Computed values

Crystal & Symmetry & Case & Functional & Remark & Result \\
\hline
Rb2TiBr6 & Fm-3m & - & r2SCAN+rVV10 & - & shear modulus 9.2 GPa; elastic modulus (E) 23.4 GPa; ν 0.28; crystal density 4.13 g cm⁻³; inverse volume compressibility 17.6 GPa; elastic anisotropy (universal index) 0.81 \\
BeAs2 & #15 & missing arsenic atom, 4e site (0, 0.07, 0.25) & HSE06 & further charges may be stable & (0/+1) defect level above the top of the valence band 0.40 eV; donor ionization energy (0/+1) 0.61 eV \\
HfTi2O & #65 & - & r2SCAN & - & compression modulus 161 GPa \\
CaAg2P & #8 & - & HSE06 & - & computed E_g 0.00 eV \\
LaNiP & #109 & - & r2SCAN & metallic, and in good metals electrons carry most of the heat & bulk-to-shear modulus ratio 2.14; longitudinal wave speed c_L 5.24 km s⁻¹; S-wave velocity V_S 2.81 km s⁻¹; mean acoustic wave velocity 3.14 km s⁻¹; Debye temp. 350 K; κ_min 0.85 W/m-K \\
CoPd2Zn & #99 & - & HSE06 & - & net spin moment 0.63 μB per atom \\
NiMnP2O7 & C2 & at 300 K & r2SCAN+U & - & cutoff frequency for 50% of the phonon heat transport in 100 nm grains 147 cm^-1; cutoff frequency for 90% of the phonon heat transport in 100 nm grains 427 cm^-1 \\
Ag3Zn4Ga & #123 & - & r2SCAN & - & interband part of Im ε(ω) at a photon energy of 0.5 eV 75; interband part of Im ε(ω) at a photon energy of 0.75 eV 44; interband part of Im ε(ω) at a photon energy of 1 eV 45; interband part of Im ε(ω) at a photon energy of 1.25 eV 37; interband part of Im ε(ω) at a photon energy of 1.5 eV 30; interband part of Im ε(ω) at a photon energy of 2 eV 15 \\
Zr4AuInC2 & #187 & - & r2SCAN & - & net spin moment 0.09 μB per atom \\
LiAsF6 & #148 & substitutional silicon on the arsenic site & HSE06 & further charges may be stable & acceptor ionization energy (-1/0) 2.26 eV; (-1/0) defect level below the bottom of the conduction band 6.11 eV \\
Pt3Ga & I4/mcm & (101) surface, 11.2 Å film & r2SCAN+SOC & - & mean density of states in a window of roughly ±0.2 eV centred on E_F 0.620 states/eV per atom \\
CdAl2Br8 & #12 & - & r2SCAN+rVV10 & - & formation enthalpy -1.19 eV/atom \\